Simulation summary

orthorhombic LaP₅O₁₄ by r²SCAN → hole effective mass along the a axis 19 mₑ, c-axis hole mass mh,c 26 mₑ, hole effective mass along b 39 mₑ
rhombohedral LiMn₃(HSeO₃)₆(SeO₃)₂ (space group R-3, no. 148) by r2SCAN+U → valence-band hole effective mass within the ab plane 12 mₑ, c-axis hole mass mh,c 10 mₑ
monoclinic Sr₃Pu₂HfAs₆ (space group C2/m, no. 12) by r2SCAN+rVV10 → hole effective mass along b 1.2 mₑ, hole effective mass mh* at 10° from [100] 1.3 mₑ, effective hole mass along a direction tilted 10° from the normal to the a–b plane 2.1 mₑ
triclinic RbSn₂VF₈ (space group P-1, no. 2) by r2SCAN+U+rVV10 → hole eff. mass (21° from [111]) 3.7 mₑ, hole effective mass mh* at 3° from [001] 4.9 mₑ, hole eff. mass (21° from [1−10]) 38 mₑ
monoclinic Mn₂Te₃O₈ (space group C2/c, no. 15) by r2SCAN+U → hole effective mass mh* at 9° from [001] 5.7 mₑ, hole effective mass mh* at 9° from the (100) normal 17 mₑ
tetragonal Rb₂TlIrO₄ (space group I-4m2, no. 119) by r²SCAN → valence-band hole effective mass within the ab plane 3.3 mₑ, c-axis hole mass mh,c 8.5 mₑ
Nd2V2O4(SeO3)4·H2O (space group C2/c) by r²SCAN → hole effective mass along b 8.0 mₑ, c-axis hole mass mh,c 8.1 mₑ
tetragonal Sr₂Ca₂As₂O (space group I4/mmm, no. 139) by r2SCAN+rVV10 → valence-band hole effective mass within the ab plane 0.36 mₑ, c-axis hole mass mh,c 8.7 mₑ
triclinic C₁₀H₉ClO₃ (space group P-1, no. 2) by r2SCAN+rVV10 → hole eff. mass (13° from [1−1−1]) 2.6 mₑ, hole eff. mass (27° from [101]) 8.3 mₑ, hole eff. mass (21° from [110]) 32 mₑ
monoclinic Tl₂ZnBr₃Cl (space group P2₁/m, no. 11) by r2SCAN+rVV10 → hole eff. mass (2° from [101]) 0.45 mₑ, hole effective mass along b 3.2 mₑ, hole effective mass mh* at 20° from [100] 7.0 mₑ
Ta2O3(TeO3)2 (space group P21/c) by r²SCAN → hole effective mass along b 5.4 mₑ, hole effective mass mh* at 20° from [100] 14 mₑ, hole eff. mass (5° from [101]) 21 mₑ
trigonal KLiPuCl₆ (space group P-31c, no. 163) by r2SCAN+rVV10 → valence-band hole effective mass within the ab plane 15 mₑ
tetragonal RbLa₉Ir₄O₂₄ (space group I4/m, no. 87) by r²SCAN → valence-band hole effective mass within the ab plane 4.7 mₑ
triclinic C₁₃H₁₃NO₃ (space group P-1, no. 2) by r2SCAN+rVV10 → hole eff. mass (5° from [111]) 2.0 mₑ, hole eff. mass (29° from [10−1]) 16 mₑ, mh* (18° from b) 40 mₑ
triclinic NbSe₂ICl (space group P-1, no. 2) by r2SCAN+rVV10 → hole eff. mass (17° from [1−11]) 2.2 mₑ, hole eff. mass (5° from [1−1−1]) 2.6 mₑ, hole eff. mass (4° from [11−1]) 6.2 mₑ
orthorhombic Ba₂TaO₃N (space group Cmcm, no. 63) by r²SCAN → c-axis hole mass mh,c 0.27 mₑ, hole effective mass along b 0.69 mₑ